Calculated properties

Calculations on tetragonal Ir-Cu compound Ir₃Cu (space group I4/mmm) with PBEsol yield a unit cell volume (8 atoms) of 108.0 Å³.